[DFT-r2SCAN] HfSnSi2O7 [C2], self-trapped hole: height of the level above the top of the valence band = 2.45 eV, migration barrier = 0.48 eV